P4/nmm Ta2Se(001) on F-43m CdSe(110) by r2SCAN+rVV10 -> shortest interatomic distance across the interface 3.48 angstrom, interface dipole potential step ΔV -0.650 eV
ZrSbSe [Immm] by HSE -> calculated electronic band gap E<sub>g</sub> with SOC included 0.00 eV
Hf3Zr3MnSb2 [P-62m] by r²SCAN -> single-crystal elastic constant C11 209 GPa, single-crystal elastic constant C12 88.7 GPa, single-crystal elastic constant C13 78.7 GPa, single-crystal elastic constant C33 143 GPa, single-crystal elastic constant C44 85.5 GPa
CaAu<sub>6</sub>In [Amm2] by r²SCAN -> PDOS(E<sub>F</sub>) of calcium 3d orbitals per eV per atom of Ca 0.26, PDOS(E<sub>F</sub>) of gold 5d orbitals per eV per atom of Au 0.087, PDOS(E<sub>F</sub>) of indium 5s orbitals per eV per atom of In 0.16, PDOS(E<sub>F</sub>) of indium 5p orbitals per eV per atom of In 0.38
Mg3V2O8 [R-3m], at 600 K by r²SCAN -> frequency at 50% cumulative lattice thermal conductivity for 100 nm grains 115 cm^-1, frequency at 90% cumulative lattice thermal conductivity for 100 nm grains 396 cm^-1
chalcopyrite magnesium silicon phosphide, holes by HSE06 with spin–orbit coupling -> Seebeck coefficient at 600 K and a carrier concentration of 1e+18 cm⁻³ 637 uV/K, Seebeck coefficient at 600 K and a carrier concentration of 1e+19 cm⁻³ 444 uV/K, Seebeck coefficient at 600 K and a carrier concentration of 1e+20 cm⁻³ 277 uV/K, Seebeck coefficient at 600 K and a carrier concentration of 1e+21 cm⁻³ 144 uV/K
Ba4LaTiNb3O15 [P3m1] by r²SCAN (remark: signs depend on the cell's orientation) -> second-order nonlinear coefficient d<sub>22</sub> 0.69 pm/V, second-order nonlinear coefficient d<sub>33</sub> 0.68 pm/V, second-order nonlinear coefficient d<sub>31</sub> -0.07 pm/V
LaAg<sub>2</sub>SnGe [I4mm] by r²SCAN -> intrinsic resistivity at 300 K 20.5 μΩ-cm